Simulation summary

WMoGeSi (space group P3m1) / PBEsol / bulk modulus 215 GPa